DFT results

According to DFT-PBEsol, Zr2ScN3 [P-3m1] has a theoretical density of 6.44 g cm⁻³, an energy relative to competing phases of 9 meV atom⁻¹ and an electronic density of states at the Fermi level N(EF) of 0.27 per eV per atom.
According to DFT-r2SCAN, InIr2La2 [C2/c] has a magnetic moment per atom of 0.00 μB per atom.
At the DFT-r2SCAN level, Er2Cr2C3 [C2/m] shows an Er 5d electron count per atom (filled states) of 2.0, a Cr 3d electron count per atom (filled states) of 5.0, a chromium 3d band centre (filled states only, Fermi level at zero) of -2.79 eV, a C 2p electron count per atom (filled states) of 3.2 and a carbon 2p band centre (filled states only, Fermi level at zero) of -3.65 eV.
At the HSE06+SOC level, p-type carriers in Zn2MgAs2 [P-3m1] shows a Seebeck coefficient (1e+18 cm⁻³ doping, 300 K) of 476 μV/K, a Seebeck coefficient (1e+19 cm⁻³ doping, 300 K) of 284 μV/K, a Seebeck coefficient (1e+20 cm⁻³ doping, 300 K) of 114 μV/K and a Seebeck coefficient (1e+21 cm⁻³ doping, 300 K) of 40 μV/K.
At the HSE06+SOC level, p-type carriers in cubic double perovskite MgSr2TeO6 [Fm-3m] shows a highest power factor normalised by the relaxation time at room temperature of 31 ×10¹⁰ W/(m K² s), a highest power factor normalised by the relaxation time at 600 K of 61 ×10¹⁰ W/(m K² s) and a highest power factor normalised by the relaxation time at 900 K of 76 ×10¹⁰ W/(m K² s).
According to DFT-HSE06, MnNa2CsO4 [I-42m] has a magnitude of the largest Mn magnetic moment within atomic spheres of 1.60 μB.
According to r2SCAN with HSE06 band edges, an aluminum antisite on the gallium site (Al_Ga) in ordered Ga0.25Al0.75N [Cm] (in the growth regime where the defect forms most readily) (remark: Its formation energy is below zero at every Fermi level, so either the crystal takes up this defect in bulk, or a competing phase that would limit it isn't listed) has a defect formation energy E^f for a mid-gap Fermi level of -0.11 eV.
According to r2SCAN with HSE06 band edges, a cobalt dopant on an antimony site (Co_Sb) in monoclinic BiBa2SbO6 (in the growth regime where the defect forms most readily) (remark: further charges may be stable) has a formation energy at the VBM for charge state -2 of 3.29 eV, a formation energy at the VBM for charge state -3 of 4.96 eV and a formation energy at the VBM for charge state -4 of 8.41 eV.
At the DFT-r2SCAN level, CuCo4Sc [F-43m] shows an imaginary part of the interband dielectric function at 3 eV of 14 and an imaginary part of the interband dielectric function at 5 eV of 8.6.
According to DFT-HSE06, Hg2Cd2MgTe5 [Imm2] has a lowest optical phonon frequency at Γ (imaginary shown as negative) of 23.17 cm-1.
At the DFT-r2SCAN level, Pt6Pd5Fe [Immm] shows a volume per atom of 14.9 Å3/atom.
According to DFT-HSE06, CdRbP [P-6m2] has a calculated VBM–CBM gap of 0.89 eV.